According to DFT-PBEsol, Ni4TiZrHfP4 (Pm) has a unit cell volume (11 atoms) of 151.6 Å³.
At the DFT-r2SCAN level, IrZr6As2 (P-62m) shows a unit cell volume (Z = 1) of 180.5 Å³.
According to DFT-r2SCAN, AuRh5Sc6 (Cmmm) has a unit cell volume of 408.5 Å³, a number of atoms in the cell of 24 and a volume per atom of 17.02 Å³.
At the DFT-r2SCAN level, zinc-blende GaAs (F-43m) shows a unit cell volume (8 atoms) of 183.2 Å³ and a volume per atom of 22.90 Å³.
At the PET-OMat-S (machine-learned potential) level, Ni2IrPtCu2Al2 (P-4m2) shows a unit cell volume (Z = 1) of 103.5 Å³ and a volume per atom of 12.94 Å³.
According to r2SCAN+rVV10, CaWO4 (I41/a) has a unit cell volume (24 atoms) of 306.5 Å³.
At the r2SCAN+SOC level, ZnLaSi (I4_1md) shows a unit cell volume of 269.8 Å³ and a number of formula units Z of 4.
According to DFT-PBEsol, Ruddlesden-Popper ZrBa2O4 has a unit cell volume of 231.9 Å³ and a number of formula units Z of 2.
At the r2SCAN+rVV10 level, CsYBr3 (P63/mmc) shows a unit cell volume of 712.0 Å³ and a number of formula units Z of 4.
According to PBE+D3(BJ), GaIn3Se3S (Cm) has a unit cell volume of 434.3 Å³ and a number of formula units Z of 2.
At the DFT-r2SCAN level, AlSc12Se16 (P2/m) shows a unit cell volume of 645.2 Å³ and a number of atoms in the cell of 29.
At the DFT-r2SCAN level, Co4MgSi6 (I-42m) shows a unit cell volume of 287.5 Å³ and a number of atoms in the cell of 22.
At the DFT-HSE06 level, Zr2ZnO (Cmcm) shows a unit cell volume of 246.5 Å³ and a number of atoms in the cell of 16.
According to DFT-HSE06, Li2Na2TlRb3Te4 (Fmm2) has a unit cell volume (Z = 4) of 1648 Å³ and a volume per atom of 34.33 Å³.
At the r2SCAN+rVV10 level, NiLa5Te2 (Pbam) shows a unit cell volume (Z = 2) of 484.3 Å³ and a volume per atom of 30.27 Å³.
At the DFT-PBEsol level, AlPd3 (Pm-3m) shows a unit cell volume (4 atoms) of 56.99 Å³.
At the DFT-PBEsol level, GeSc2Se2Te2 (R-3m) shows a unit cell volume (hexagonal axes) of 580.2 Å³, a number of formula units Z of 3 and a volume per atom of 27.63 Å³.
According to DFT-r2SCAN, Mn6VTi5 (Immm) has a unit cell volume of 329.0 Å³ and a number of atoms in the cell of 24.
At the DFT-PBE level, wolframite-type WMgO4 shows a unit cell volume (Z = 2) of 135.6 Å³ and a volume per atom of 11.30 Å³.
At the DFT-PBEsol level, TiSi3O8 (Immm) shows a unit cell volume (Z = 2) of 204.1 Å³.
According to DFT-PBEsol, Cd3MgTe4 (P-43m) has a unit cell volume (8 atoms) of 271.6 Å³ and a volume per atom of 33.95 Å³.
At the DFT-PBEsol level, Mg2Pt (Fm-3m) shows a unit cell volume (12 atoms) of 240.1 Å³.
At the DFT-PBEsol level, NiPdTi2Si4 (Pm) shows a unit cell volume of 111.8 Å³ and a number of formula units Z of 1.
According to r2SCAN+D4, Ba2YCu3O7 (Pmmm) has a unit cell volume (13 atoms) of 170.6 Å³.
According to DFT-PBEsol, Hg2Pt (P4/mmm) has a unit cell volume of 65.93 Å³, a number of atoms in the cell of 3 and a volume per atom of 21.98 Å³.
At the DFT-PBEsol level, Ni2Mo3V3 (R32) shows a unit cell volume (hexagonal axes) of 316.4 Å³ and a number of formula units Z of 3.
According to DFT-PBEsol, In2SrSe4 (Cccm) has a unit cell volume (Z = 4) of 797.0 Å³ and a volume per atom of 28.46 Å³.
According to rVV10, PtZrS4 (Cm) has a unit cell volume (12 atoms) of 247.5 Å³.
According to DFT-r2SCAN, Y2Zn2Ga3 (Cmcm) has a unit cell volume of 541.8 Å³ and a number of formula units Z of 4.
At the SevenNet-0 (machine-learned potential) level, NaCoCaBaN (Imma) shows a unit cell volume (Z = 4) of 462.5 Å³ and a volume per atom of 23.13 Å³.
According to DFT-PBEsol, Ca2Ag (I4/mmm) has a unit cell volume of 176.9 Å³, a number of formula units Z of 2 and a volume per atom of 29.49 Å³.
According to r2SCAN+D3(BJ), SnTi2S3Se3 (P3m1) has a unit cell volume of 196.7 Å³, a number of atoms in the cell of 9 and a volume per atom of 21.86 Å³.